r2SCAN predicts that Ca$_3$ScZn$_4$ [P4/mmm, #123] has a plasma energy ħω_p of 4.42 eV, an RMS Fermi velocity of 5.37 ×10⁵ m/s, a ρ·λ of 14.3 ×10⁻¹⁶ Ω m², a minimum plasma frequency of 2.92 eV, a highest plasma frequency ω$_p$ in any direction of 5.00 eV and a ρ × λ (best axis) of 11.6 ×10⁻¹⁶ Ω m².

HSE06 gives Y$_5$N [R$\bar{3}$m, #166] (ε_[1$\bar{1}$00] = -2.25%, uniaxial) a calculated band gap E$_g$ of 0.00 eV.

r2SCAN predicts that UCoAl [P-62m] has a ρ of 10.7 g cm⁻³.

r2SCAN predicts that MgZnGeSeBrCl3 [P3m1] has a ρ of 3.50 g cm⁻³ and a cohesive energy (E$_{coh}$) of 3.13 eV per atom.